First-principles data

* IrTe2S6 in C2/m: r²SCAN+rVV10 computed band gap with spin-orbit coupling 0.00 eV
* BaPdO2 in Cmcm: DFT-r2SCAN energy above hull 21 meV/atom, cohesive energy 4.76 eV/atom, density 6.02 g/cm³
* NiTaSi in #12: DFT-PBEsol lowest optical phonon at the zone centre (negative if imaginary) 124.3 cm⁻¹, electron-phonon coupling constant λ 0.337, electrons' mean free path at 300 K 6.012 nm
* WSeS (tungsten sulfoselenide) in #187, Re incorporated on the W sublattice, defect at 1d (1/3, 2/3, 0.5), optimal synthesis conditions for its formation: r²SCAN+rVV10 with HSE06 band edges formation energy with Fermi level at valence band top (charge +1) -0.27 eV, formation energy with Fermi level at valence band top (charge 0) 0.86 eV
* Ca(H₂PO₂)₂ (calcium hypophosphite) in #15: r²SCAN+rVV10 and r²SCAN electron Frohlich coupling 5.53, hole Frohlich coupling 6.22, mean longitudinal polar phonon 50 meV
* pyrite-type CdS2 in Pa-3, S vacancy: r²SCAN with HSE06 band edges transition level above valence band (0/-4) 1.47 eV
* Zr₆CP₂ in #12: DFT-r2SCAN plasma frequency 2.90 eV, rms Fermi velocity 2.99 ×10⁵ m/s, resistivity times mean free path 19.1 ×10⁻¹⁶ Ω m², lowest plasma frequency 2.09 eV, highest plasma frequency 3.86 eV, resistivity times mean free path along best axis 11.3 ×10⁻¹⁶ Ω m²
* Nb₂LiSe₄ in #164: r²SCAN+rVV10 volume 20 Å³/atom
* PbSc₃C in #221: DFT-r2SCAN rms displacement along one axis at 298 K (Sc) 0.073 Å, rms displacement along one axis at 298 K (Pb) 0.075 Å, rms displacement along one axis at 298 K (C) 0.068 Å
* Pt4S in P-421c, at 10 GPa: rMS-RPBEl density of states within about 0.2 eV of the Fermi level 0.462 states/eV per atom
* Pd2InGa in P4/mmm: DFT-r2SCAN energy of formation -0.6 eV/atom
* half-Heusler SnInLi: DFT-r2SCAN bulk over shear modulus 1.65, longitudinal sound speed 3.71 km/s, transverse sound speed 2.15 km/s, mean sound speed 2.38 km/s, Debye temperature 242 K, minimum lattice thermal conductivity 0.52 W/(m K)
* TiNb₂O₇ (titanium niobium oxide) in #8: DFT-r2SCAN nearest neighbours (Ti–O) 1.73 Å, nearest neighbours (Nb–O) 1.77 Å
* a-Ti–Y–O (22.7 at.% Ti, 12.8 at.% Y and 64.5 at.% O): r²SCAN+rVV10 (remark: a learned potential made the glass; this method failed its lab check; its conductivities tend to be low) Allen-Feldman thermal conductivity (100 K) 0.493 W/(m K), Allen-Feldman thermal conductivity (150 K) 0.712 W/(m K), Allen-Feldman thermal conductivity (200 K) 0.870 W/(m K), Allen-Feldman thermal conductivity (250 K) 0.982 W/(m K), Allen-Feldman thermal conductivity (400 K) 1.16 W/(m K), Allen-Feldman thermal conductivity (500 K) 1.22 W/(m K)
* InSnO3 in P-31m: TASK computed excess of the least direct gap over the band gap in TASK 0.13 eV
* Al₃Ga₂Cu₅O₁₀ in #166: DFT-r2SCAN electronic permittivity by r2SCAN 5.34